Calculated properties

r2SCAN + spin-orbit coupling predicts that Rb3KSb2O5 (Cm) has an E_g (r2SCAN+SOC) of 3.33 eV.